Q: What does r2SCAN give for tetragonal Fe1 Ni2 Ru1 Y4 in I4/mmm, #139?
A: The unit cell volume is 305.3 Å³ and the number of formula units Z is 2.

Q: What does PBEsol give for beta-K₂CrO₄?
A: The unit cell volume (Z = 4) is 461.4 Å³.

Task: estimate the PBEsol result for TiVO4 in I-4m2.
Answer: unit cell volume 131.2 Å³, number of atoms in the cell 12 and volume per atom 10.93 Å³

Q: What does r2SCAN give for hexagonal O12 Pb3 Si3 Y2 in P6₃/m, #176?
A: The unit cell volume (40 atoms) is 560.0 Å³.